First-principles data

[r2SCAN with independent particles and HSE06's gap, at long wavelengths] trirutile-type MoNbLiO₆: long-wavelength birefringence in the independent-particle approximation = 0.083, n(0) (IPA) = 2.32